DFT results

rev-vdW-DF2 predicts that GaB5N3P3 [P-6m2] has a unit-cell volume of 158.7 Å³ and a number of formula units Z of 1.
SevenNet-l3i5+D3(BJ) (machine-learned potential) gives BST50 (BaSrTi2O6) [Fm-3m] a unit-cell volume (40 atoms) of 498.4 Å³.
GGA-PBEsol predicts that molybdenum digermanide (MoGe2) [P6_222] has a unit-cell volume of 133.5 Å³, a number of atoms in the cell of 9 and a volume per atom of 14.83 Å³.
r²SCAN gives Cu2MgTiSTe3 [Cm] a unit-cell volume (16 atoms) of 417.4 Å³.
PET-OMat-S (machine-learned potential) predicts that half-Heusler TiPtSn [F-43m] has a unit-cell volume of 242.0 Å³ and a number of formula units Z of 4.
PET-MAD-S 1.6+D3(BJ) (machine-learned potential) gives Zr3Se2S4 [P-1] a unit-cell volume of 213.5 Å³ and a number of atoms in the cell of 9.
r²SCAN predicts that RbMnO2 [P-1] has a unit-cell volume (Z = 6) of 409.2 Å³.
PET-OMat-S (machine-learned potential) predicts that RuPt [P4/mmm] has a unit-cell volume of 29.29 Å³ and a number of atoms in the cell of 2.
r²SCAN gives gallium vanadate (GaVO4) [C2/m] a unit-cell volume (Z = 4) of 271.4 Å³ and a volume per atom of 11.31 Å³.
PET-MAD-S 1.6 (machine-learned potential) gives In2PSb [Pmc2_1] a unit-cell volume of 240.2 Å³ and a number of formula units Z of 2.
r²SCAN predicts that MgPdTe [C2] has a unit-cell volume of 255.2 Å³, a number of formula units Z of 4 and a volume per atom of 21.27 Å³.
r²SCAN gives cuprous nitride (Cu3N) [Pm-3m] a unit-cell volume of 54.32 Å³, a number of atoms in the cell of 4 and a volume per atom of 13.58 Å³.
r²SCAN gives CuAgHgSnSe4 [I-4] a unit-cell volume (16 atoms) of 421.6 Å³ and a volume per atom of 26.35 Å³.
GGA-PBEsol predicts that Cr3CuN [Pm-3m] has a unit-cell volume of 52.42 Å³ and a number of formula units Z of 1.
PET-OMat-S (machine-learned potential) gives RuRh [R-3m] a unit-cell volume (hexagonal axes) of 83.44 Å³ and a number of atoms in the cell of 6.
PET-OMat-S (machine-learned potential) gives Pt6NiPdSi8 [Cm] a unit-cell volume of 477.2 Å³ and a number of formula units Z of 2.
r2SCAN+rVV10 predicts that Pb2InCl5 [I4/mcm] has a unit-cell volume of 861.1 Å³ and a number of atoms in the cell of 32.
r2SCAN+rVV10 gives Ta6VC7 [Immm] a unit-cell volume (28 atoms) of 302.2 Å³ and a volume per atom of 10.79 Å³.
PET-OMAD-S (machine-learned potential) predicts that Ag3Hg3Sn2 [Pmm2] has a unit-cell volume of 166.6 Å³ and a number of formula units Z of 1.
rev-vdW-DF2 gives LiB3N3Br [P-6] a unit-cell volume (8 atoms) of 115.2 Å³.
r²SCAN gives Nb5Pd5Te2 [P-4m2] a unit-cell volume (12 atoms) of 238.1 Å³.
WC predicts that LiICl2 [P6_3/mmc] has a unit-cell volume of 214.9 Å³ and a number of formula units Z of 2.
r²SCAN predicts that SmCu2O4 [C2/c] has a unit-cell volume of 316.7 Å³, a number of formula units Z of 4 and a volume per atom of 11.31 Å³.
MACE-MPA-0 (machine-learned potential) gives Cd3Ag [Cmmm] a unit-cell volume (Z = 2) of 165.2 Å³.